Compound & Space group & Theory & Remark & Net moment [μB/formula unit] \\
\hline
Y$_{3}$N$_{2}$ & R-3m, no. 166 & r2SCAN+rVV10 & the magnetic order is undecided & 0.17 \\
Ag$_{44}$O$_{15}$ & P2/m, no. 10 & DFT (r2SCAN) & - & 0.00 \\
WZnAl$_{2}$ & I4/mmm, no. 139 & DFT (r2SCAN) & - & 0.00 \\
RbFeO$_{2}$ & Pna2$_{1}$, no. 33 & DFT (r2SCAN) & - & 0.00 \\
tetragonal ZrOS & P4/nmm, no. 129 & r2SCAN+rVV10 & - & 0.00 \\
trirutile-type Bi$_{2}$MgO$_{6}$ & - & r2SCANh & - & 0.00 \\
Ru$_{8}$Al$_{4}$Ge$_{3}$Si$_{3}$ & P4mm, no. 99 & DFT (r2SCAN) & - & 0.00 \\
As$_{3}$O$_{4}$I & P2/c, no. 13 & DFT (r2SCAN) & - & 0.00 \\